First-principles data

At the r2SCAN+rVV10 level, hexagonal BaBr₂ shows a pressure derivative of the band gap of -45.1 meV/GPa, a computed band-gap deformation potential dE_g/d ln V of 1.50 eV, a computed derivative of the smallest direct gap with respect to ln V of 1.50 eV and a B of 33.2 GPa. When BaBr2 (Pnma) is measured, the bulk modulus is 38.6 GPa.